DFT results

## FeF2 in C2/m
r²SCAN+U results
volume of the conventional unit cell (6 atoms): 76.68 Å³
volume per atom: 12.78 Å³

## LiNbCl₃ in P6₃/mmc, No. 194
PBEsol results
volume of the conventional unit cell: 273.7 Å³
number of atoms in the cell: 10
volume per atom: 27.37 Å³

## Na₂ZnSiTe₄ in Pc, No. 7
HSEsol results
volume of the conventional unit cell: 515.8 Å³
number of formula units Z: 2

## SrSnP₂O₈ in C2/m, No. 12
PBEsol results
volume of the conventional unit cell: 319.5 Å³
number of formula units Z: 2

## B1 BeO
PBEsol results
volume of the conventional unit cell (8 atoms): 47.41 Å³

## rock-salt InN in Fm3̄m, No. 225
PW91 results
volume of the conventional unit cell (Z = 4): 103.6 Å³
volume per atom: 12.95 Å³

## Li3N in Pm-3m
HSE06 results
volume of the conventional unit cell: 56.78 Å³
number of atoms in the cell: 4

## inverse perovskite LiBaH₃
r2SCAN results
volume of the conventional unit cell (Z = 1): 63.95 Å³

## CoMg₅O₆ in P3m1, No. 156
PBE results
volume of the conventional unit cell (Z = 1): 147.8 Å³
volume per atom: 12.32 Å³

## LaGeO₂(PO₄) in P4̄2₁m, No. 113
r²SCAN+rVV10 results
volume of the conventional unit cell: 230.4 Å³
number of formula units Z: 2

## cubic Li₂S
PBEsol results
remark: doubtful
volume of the conventional unit cell: 184.7 Å³
number of atoms in the cell: 12

## Ni₇Ge in Pmm2, No. 25
PBEsol results
volume of the conventional unit cell (Z = 1): 85.62 Å³
volume per atom: 10.70 Å³